DFT results

Task: estimate the GGA-PBE result for TbNi10Si2 in P4/nmm.
Answer: unit cell volume 311.2 Å³, number of atoms in the cell 26 and volume per atom 11.97 Å³

Q: What does r²SCAN give for monoclinic Mn2Cu intermetallic in C2/m, No. 12?
A: The unit cell volume is 160.6 Å³ and the number of formula units Z is 4.

Q: What does r²SCAN+rVV10 give for LiIn3AlAs3Se2 in Imm2?
A: The volume of the unit cell is 519.4 Å³, the number of formula units Z is 2 and the volume per atom is 25.97 Å³.

Task: estimate the GGA-PBE result for wurtzite ZnS in P63mc.
Answer: unit-cell volume (4 atoms) 80.93 Å³

Q: What does r²SCAN give for tetragonal GeO2?
A: The cell volume V (6 atoms) is 55.86 Å³.

Q: What does r²SCAN give for cuprite-type Ag2O?
A: The volume of the unit cell is 107.6 Å³, the number of atoms in the cell is 6 and the volume per atom is 17.93 Å³.

Q: What does r²SCAN give for orthorhombic Hg3TeSe2 in Cmc2_1, No. 36?
A: The volume of the conventional unit cell is 758.1 Å³ and the number of atoms in the cell is 24.

Task: estimate the GGA-PBEsol result for tetragonal Al3Ga2PAs4 in I-4m2, No. 119.
Answer: unit-cell volume (20 atoms) 446.3 Å³ and volume per atom 22.32 Å³

Task: estimate the PBE+D3 result for orthorhombic cobalt boride (CoB) in Pnma, No. 62.
Answer: unit cell volume 60.32 Å³, number of atoms in the cell 8 and volume per atom 7.540 Å³

Q: What does HSEsol give for stannite ZnCu2SiTe4?
A: The volume of the conventional unit cell is 415.5 Å³ and the number of atoms in the cell is 16.

Q: What does r²SCAN give for rhombohedral PbSiF6 in R-3m, No. 166?
A: The unit cell volume (hexagonal axes, 24 atoms) is 289.2 Å³.

Q: What does rev-vdW-DF2 give for orthorhombic Ge2Te3 in Pnma, No. 62?
A: The volume of the conventional unit cell (20 atoms) is 609.3 Å³.

Task: estimate the GGA-PBEsol result for tetragonal WIr2Al intermetallic in P4/mmm, No. 123.
Answer: volume of the unit cell (4 atoms) 56.13 Å³ and volume per atom 14.03 Å³

Q: What does r²SCAN+rVV10 give for monoclinic Nb3TiAg8Sr3O13 in C2, No. 5?
A: The unit cell volume (Z = 4) is 1617 Å³ and the volume per atom is 14.44 Å³.

Task: estimate the r²SCAN result for trigonal barium strontium niobium oxide (Ba3SrNb2O9) in P-3m1, No. 164.
Answer: unit cell volume 235.4 Å³, number of formula units Z 1 and volume per atom 15.69 Å³

Task: estimate the r²SCAN+rVV10 result for cubic cesium rubidium chromium fluoride (Cs2RbCrF6) in Fm-3m, No. 225.
Answer: cell volume 752.4 Å³ and number of atoms in the cell 40

Task: estimate the rev-vdW-DF2 result for hexagonal titanium tungsten selenide (TiWSe4) in P-6m2, No. 187.
Answer: volume of the conventional unit cell 127.2 Å³, number of formula units Z 1 and volume per atom 21.20 Å³

Task: estimate the PET-OMat-S (machine-learned potential) result for fct PtCo.
Answer: cell volume (2 atoms) 26.89 Å³

Q: What does GGA-PBE give for trigonal Pt2CuAl intermetallic in P3m1, No. 156?
A: The unit cell volume (4 atoms) is 58.08 Å³.

Task: estimate the GGA-PBEsol result for tetragonal Ga2SbBi in P-4m2, No. 115.
Answer: cell volume (4 atoms) 120.3 Å³

Q: What does GGA-PBEsol give for trigonal barium titanium niobium sulfide (Ba2TiNbS6) in P-3m1, No. 164?
A: The unit cell volume is 221.9 Å³ and the number of atoms in the cell is 10.

Q: What does r²SCAN give for Zr6AlO in R-3?
A: The volume of the unit cell (hexagonal axes) is 475.2 Å³ and the number of atoms in the cell is 24.

Q: What does r²SCAN give for monoclinic terbium osmium silicide (Tb3OsSi3) in C2/m, No. 12?
A: The conventional cell volume (Z = 4) is 571.5 Å³.

Task: estimate the PET-MAD-S 1.6+D3(BJ) (machine-learned potential) result for hexagonal indium aluminum arsenide (In2AlAs3) in P6_3mc, No. 186.
Answer: conventional cell volume (Z = 2) 313.5 Å³